DFT results

TeSe2 (P1)
functional: r2SCAN+rVV10
average atomic basin volume of tellurium from Bader analysis: 33.8 Å³
average atomic basin volume of selenium from Bader analysis: 28.9 Å³

PrRu2P2 (I4/mmm)
functional: r²SCAN
average atomic basin volume of praseodymium from Bader analysis: 19.9 Å³
average atomic basin volume of ruthenium from Bader analysis: 16.2 Å³
average atomic basin volume of phosphorus from Bader analysis: 17.1 Å³

LaMnTeO6 (C2/c)
functional: r2SCAN+U
average atomic basin volume of lanthanum from Bader analysis: 19.3 Å³
average atomic basin volume of manganese from Bader analysis: 7.9 Å³
average atomic basin volume of tellurium from Bader analysis: 8.5 Å³
average atomic basin volume of oxygen from Bader analysis: 14.5 Å³

EuIrGe3 (I4mm)
functional: r²SCAN
average atomic basin volume of europium from Bader analysis: 19.2 Å³
average atomic basin volume of iridium from Bader analysis: 23.6 Å³
average atomic basin volume of germanium from Bader analysis: 18.6 Å³